lithium hydroxide (LiOH) (space group P4/nmm)
functional: r2SCAN+rVV10
conduction-band effective mass parallel to the ab plane: 0.67 m₀
effective mass of electrons along the crystallographic c axis: 0.72 m₀

Zr₃GaAl₃ (space group C2/m)
functional: r2SCAN
colour parameter L*: 74
CIELAB a*: 0.00
colour coordinate b*: 2
C*ab: 2